With DFT-r2SCAN, we obtain for CuRbFr₂F₆ (Fm3̄m, no. 225) an average Fr Bader charge of 0.94 e, an average Rb Bader charge of 0.90 e, an average Cu Bader charge of 1.74 e and an average F Bader charge of -0.75 e.
With r2SCAN with HSE06 band edges, we obtain for Fe vacancy in marcasite-type FeSe2 (Pnnm) (in the growth that favours it most) (remark: further charges may be stable) a defect formation enthalpy with the Fermi energy at midgap of 0.88 eV.